Simulation summary

- Ag5ICl8 (space group I-4m2): r2SCAN+rVV10 formation energy relative to the convex hull 86 meV per atom, cohesive energy Ec 2.50 eV/atom, crystallographic density Dx 4.42 g/cm3, ΔEf with SOC -0.509 eV/atom
- Na3BeAlSi2O8 (space group P2_12_12): DFT (r2SCAN) formation energy relative to the convex hull 0.0 meV per atom, cohesive energy Ec 5.67 eV/atom, crystallographic density Dx 2.69 g/cm3; vs measured: density 2.4 g/cm³ (orthorhombic, single crystal, measured density)
- KIrTeO6 (space group Imma): DFT (r2SCAN) formation energy relative to the convex hull 6 meV per atom, cohesive energy Ec 4.20 eV/atom, crystallographic density Dx 5.93 g/cm3, ΔEf with SOC -1.173 eV/atom
- YSBr (space group Pmmn): r2SCAN+rVV10 formation energy relative to the convex hull 0.0 meV per atom, cohesive energy Ec 5.27 eV/atom, crystallographic density Dx 3.82 g/cm3; vs measured: density 3.79 g/cm³ (FeOCl type, X-ray density)
- Rb2KNpF8 (space group I-4m2): r2SCAN+U formation energy relative to the convex hull 3 meV per atom, crystallographic density Dx 4.49 g/cm3
- KNbBr6 (space group C2/c): r2SCAN+rVV10 formation energy relative to the convex hull 0.0 meV per atom, cohesive energy Ec 3.34 eV/atom, crystallographic density Dx 3.97 g/cm3
- LaThN2I (space group P2_1/m): r2SCAN+rVV10 formation energy relative to the convex hull 10 meV per atom, cohesive energy Ec 6.24 eV/atom, crystallographic density Dx 6.83 g/cm3, ΔEf with SOC -1.908 eV/atom
- In3SBr7 (space group P3m1): r2SCAN+rVV10 formation energy relative to the convex hull 12 meV per atom, cohesive energy Ec 2.90 eV/atom, crystallographic density Dx 4.86 g/cm3
- YCr2MoO6 (space group R3): r2SCAN+U formation energy relative to the convex hull 78 meV per atom, crystallographic density Dx 5.72 g/cm3
- YMgInSe3 (space group Cmcm): r2SCAN+rVV10 formation energy relative to the convex hull 111 meV per atom, cohesive energy Ec 4.22 eV/atom, crystallographic density Dx 4.74 g/cm3
- K2HgUCl6 (space group R3): r2SCAN+U formation energy relative to the convex hull 55 meV per atom, crystallographic density Dx 3.22 g/cm3
- K2UO2Se2 (space group C2/m): DFT (r2SCAN) formation energy relative to the convex hull 0.0 meV per atom, cohesive energy Ec 4.81 eV/atom, crystallographic density Dx 4.82 g/cm3, ΔEf with SOC -2.273 eV/atom